Calculated properties

[r²SCAN] indium arsenate (InAsO4) in I41/amd: elastic constant (C11) = 235 GPa, elastic constant (C12) = 58.1 GPa, elastic constant (C13) = 122 GPa, elastic constant (C33) = 367 GPa, elastic constant (C44) = 65.9 GPa, elastic constant (C66) = 26.2 GPa
[r²SCAN] Ba2Cu7(AsO4)6 in P-1: elastic constant (C45) = 4.7 GPa, elastic constant (C46) = -4.3 GPa, elastic constant (C56) = -0.5 GPa
[r²SCAN] CaCuIn4 in Cmcm: elastic constant (C44) = 22.6 GPa, elastic constant (C55) = 36.5 GPa, elastic constant (C66) = 19.3 GPa
[r²SCAN] SiO2 in C2221: elastic constant (C11) = 65.9 GPa, elastic constant (C12) = -7.0 GPa, elastic constant (C13) = -27.6 GPa, elastic constant (C22) = 80.2 GPa, elastic constant (C23) = 27.0 GPa, elastic constant (C33) = 69.6 GPa
[r²SCAN] Fe3Ni7 in C2/m: elastic constant (C44) = 134 GPa, elastic constant (C55) = 69.2 GPa, elastic constant (C66) = 139 GPa, elastic constant (C15) = 26.3 GPa, elastic constant (C25) = 8.1 GPa, elastic constant (C35) = -24.2 GPa
[r²SCAN] Cu3GeO4 in Pmn21: elastic constant (C11) = 256 GPa, elastic constant (C12) = 111 GPa, elastic constant (C13) = 53.5 GPa, elastic constant (C22) = 203 GPa, elastic constant (C23) = 53.1 GPa, elastic constant (C33) = 98.2 GPa
[r2SCAN+U] MoO(PO4) in Cc: elastic constant (C11) = 250 GPa, elastic constant (C12) = 38.1 GPa, elastic constant (C13) = 80.6 GPa, elastic constant (C22) = 69.5 GPa, elastic constant (C23) = 15.9 GPa, elastic constant (C33) = 124 GPa
[r²SCAN] BaIn3Ga in Cmcm: elastic constant (C44) = 27.3 GPa, elastic constant (C55) = 16.9 GPa, elastic constant (C66) = 26.4 GPa
[r²SCAN] Sr2PtAgN in P4/mmm: elastic constant (C11) = 104 GPa, elastic constant (C12) = 21.2 GPa, elastic constant (C13) = 43.7 GPa, elastic constant (C33) = 253 GPa, elastic constant (C44) = 25.8 GPa, elastic constant (C66) = 21.1 GPa
[r²SCAN] RuTeSe in P21/c: elastic constant (C46) = -21.5 GPa
[r²SCAN] ScGa3Al2 in Cmmm: elastic constant (C44) = 35.9 GPa, elastic constant (C55) = 39.7 GPa, elastic constant (C66) = 41.5 GPa
[r²SCAN] Sr4Ga3 in P-3: elastic constant (C11) = 39.5 GPa, elastic constant (C12) = 19.3 GPa, elastic constant (C13) = 19.4 GPa, elastic constant (C33) = 32.9 GPa, elastic constant (C44) = 18.3 GPa, elastic constant (C14) = -0.1 GPa